Computed values

| Compound | Space group | System | Functional | Near-Fermi-level density of states (DOS, window half-width ≈ 0.4 eV) [states/eV per atom] |
|---|---|---|---|---|
| monoclinic Sr3Ag11 | #12 | Ca-for-Sr substitution (16-fold site), substituted fraction x = 1/6 | HSE12s | 0.308 |